Simulation summary

MgIn5 (#65) by r²SCAN → cohesive energy (E_coh) 2.32 eV/atom, DOS at the Fermi level 0.42 per eV per atom, bare electronic specific heat coefficient γ 5.88 mJ/(mol K²), density 6.63 g/cc
V2Fe3 (#139) by r²SCAN → E_hull 25 meV atom⁻¹, cohesive energy (E_coh) 4.76 eV/atom, DOS at the Fermi level 0.60 per eV per atom, bare electronic specific heat coefficient γ 7.05 mJ/(mol K²), density 7.19 g/cc